- ordered Cd0.625Hg0.375S (#156), -3% biaxial strain parallel to (0001), zero out-of-plane strain: DFT-PBEsol lowest ω_opt(Γ) (< 0 if imaginary) 13.75 1/cm
- CaGa2Si2 (#164): PET-OMat-S (machine-learned potential) lowest ω_opt(Γ) (< 0 if imaginary) 72.05 1/cm
- Hf2NbSn (#123): DFT-HSE06 lowest ω_opt(Γ) (< 0 if imaginary) 100.7 1/cm
- GaB2N2P (#119): DFT-PBEsol lowest ω_opt(Γ) (< 0 if imaginary) 220.5 1/cm
- Ba3Sc2Cu2O5Te2 (I4/mmm): SevenNet-0 (machine-learned potential) lowest ω_opt(Γ) (< 0 if imaginary) -44.09 1/cm
- VRhZn (#129), ε_biax = -3% in the (001) plane: DFT-HSE06 lowest ω_opt(Γ) (< 0 if imaginary) 89.20 1/cm
- Mg2Hg2ZnS5 (#160), ε_biax = -1.5% in the (11-20) plane: DFT-PBEsol lowest ω_opt(Γ) (< 0 if imaginary) 19.82 1/cm
- Na2GaAlO4 (I-4): PET-MAD-S 1.6 (machine-learned potential) lowest ω_opt(Γ) (< 0 if imaginary) 145.6 1/cm, lattice thermal conductivity at 300 K, averaged over x, y and z 6.352 W m⁻¹ K⁻¹, phonon thermal conductivity κ_ph in the plane normal to c at 300 K 6.654 W m⁻¹ K⁻¹, c-axis phonon thermal conductivity κ_ph at T = 300 K 5.747 W m⁻¹ K⁻¹, κ_l,avg (300 K, no isotope scattering) 6.363 W m⁻¹ K⁻¹
- LaVO4 (I41/a), at 1.5 GPa: r2SCAN+D3(BJ)-ATM lowest ω_opt(Γ) (< 0 if imaginary) 106.3 1/cm, ε_∞ (isotropic average) 4.529, zero-frequency electronic refractive index (directional average) 2.128, n_e − n_o -0.061
- K2GaH5 (#123), cell parameters taken from K2AlH5: HISS lowest ω_opt(Γ) (< 0 if imaginary) 58.99 1/cm
- CsGaNH (#156): DFT-PBEsol lowest ω_opt(Γ) (< 0 if imaginary) 72.64 1/cm, ε_∞ (isotropic average) 5.869, zero-frequency electronic refractive index (directional average) 2.423, n_e − n_o 0.067
- Cu3Au-type MnPt3, ε_biax = -0.8% in the (110) plane: PET-OMat-S (machine-learned potential) lowest ω_opt(Γ) (< 0 if imaginary) 112.2 1/cm
- WMoN (#129), cell parameters taken from VMoN: DFT-PBEsol lowest ω_opt(Γ) (< 0 if imaginary) 112.7 1/cm
- FeSi-type PtAl: MACE-MPA-0 (machine-learned potential) lowest ω_opt(Γ) (< 0 if imaginary) 85.70 1/cm
- HgZn7Te8 (P3m1): DFT-PBEsol lowest ω_opt(Γ) (< 0 if imaginary) 17.10 1/cm, lattice thermal conductivity at 300 K, averaged over x, y and z 3.208 W m⁻¹ K⁻¹, phonon thermal conductivity κ_ph in the plane normal to c at 300 K 3.880 W m⁻¹ K⁻¹, κ_l,avg (300 K, no isotope scattering) 3.284 W m⁻¹ K⁻¹
- CaZnO2 (#166): SevenNet-l3i5 (machine-learned potential) lowest ω_opt(Γ) (< 0 if imaginary) 124.2 1/cm